Q: What does r2SCAN meta-GGA give for tetragonal URu2Si2 (I4/mmm)?
A: The net magnetization is 0.33 T and the spin polarization of the density of states at the Fermi level is 3 %.

Task: estimate the r2SCAN meta-GGA result for orthorhombic La7Ru2Sn2 (Imm2).
Answer: net magnetization 0.040 T and spin polarization of the density of states at the Fermi level 18 %

Task: estimate the r2SCAN meta-GGA result for cubic LaUBe26 (F432).
Answer: net magnetization 0.11 T and spin polarization of the density of states at the Fermi level 1 %

Task: estimate the r2SCAN meta-GGA result for hexagonal Ti5As3 (P63/mcm).
Answer: net magnetization 0.13 T and spin polarization of the density of states at the Fermi level 29 %

Task: estimate the r2SCAN+rVV10 result for monoclinic K2PaNpSe4 (P2/m).
Answer: net magnetization 0.30 T and spin polarization of the density of states at the Fermi level 100 %

Task: estimate the r2SCAN meta-GGA result for hexagonal Ti3NiAl3Si2 (P-62m).
Answer: net magnetization 0.14 T and spin polarization of the density of states at the Fermi level -9 %

Q: What does r2SCAN+rVV10 give for rhombohedral TcH6F12 (R-3)?
A: The net magnetization is 0.058 T.

Q: What does r2SCAN meta-GGA give for tetragonal Ca4AmN5 (I4/m)?
A: The net magnetization is 0.16 T and the spin polarization of the density of states at the Fermi level is 100 %.